compound	symmetry	theory	Wannier-Mott exciton binding energy [eV]	Wannier-Mott exciton radius [Å]
CaLi$_{2}$SiTe$_{4}$	I-42m	the Wannier-Mott model (on r2SCAN's masses and permittivity)	0.059	18.7